| Formula | Space group | Case | Theory | Result |
|---|---|---|---|---|
| Rh4Zn2SnSi | P4/mmm | - | r2SCAN | Sn 5p electron count per atom (filled states) 2.9; band center ε_5p − EF of occupied Sn states -4.58 eV; Si 3p electron count per atom (filled states) 2.8; band center ε_3p − EF of occupied Si states -4.87 eV |
| alpha-SnO | P4/nmm | Y on Sn's site next to Y on Sn's site | HSE06 | complex binding energy (Fermi energy at the valence band edge, energy released on pairing) 0.25 eV; complex binding energy (Fermi energy at mid-gap, energy released on pairing) 0.25 eV |
| tetragonal PtRhYSi2 | No. 119 | - | r2SCAN | L* 78; a* -4; CIELAB b* (+ yellow, − blue) 11; C* (CIELAB color) 12 |
| orthorhombic AlAuCa | No. 62 | (001) slab, Ca-terminated, with Au beneath | r2SCAN | displacement of surface calcium atoms away from the middle of the slab 0.02 Å |
| film of SiO2(110) (I-42d) on orthorhombic LaBO3(101) | - | - | r2SCAN+rVV10 | closest atomic contact across the interface 1.68 Å |
| orthorhombic EuSeO3Cl | No. 62 | - | r2SCAN | calculated smallest valence-to-conduction band separation at the same k-point 0.50 eV |
| monoclinic TiZrSr2O6 | No. 12 | -0.8% biaxial strain in the (001) plane | rMS-RPBEl | calculated VBM–CBM gap 2.88 eV |
| tetragonal Ga5Rh6 | No. 139 | - | r2SCAN | volume 13.6 Å³/atom |